At the SevenNet-l3i5 (machine-learned potential) level, PdNi3Si4 in Pm shows a unit cell volume (Z = 1) of 103.1 Å³. At the DFT (LDA) level, Ba$_{2}$TaIrO$_{6}$ in P4/mmm, tetragonal shows a cell volume V of 129.6 Å³ and a number of formula units Z of 1. According to DFT-r2SCAN, B5N2P2As in R3m has a cell volume V (hexagonal axes) of 294.3 Å³ and a number of formula units Z of 3. According to SevenNet-0 (machine-learned potential), CaNbB$_{4}$ in P6/mmm, hexagonal has a unit cell volume of 62.43 Å³ and a number of atoms in the cell of 6.